First-principles data

Ag8Si in I4/mmm by DFT (r2SCAN) => interband imaginary permittivity ε″ at 0.5 eV 113, interband imaginary permittivity ε″ at 0.75 eV 82, interband imaginary permittivity ε″ at 1 eV 48, interband imaginary permittivity ε″ at 1.25 eV 24, interband imaginary permittivity ε″ at 1.5 eV 15, interband imaginary permittivity ε″ at 2 eV 8.2